Ag1 Al14 Ga1 (Amm2)
functional: r2SCAN
formation energy: 0.04 eV/atom

Fe3 Pt2 Rh3 (P4/mmm)
functional: r2SCAN
formation energy: -0.19 eV/atom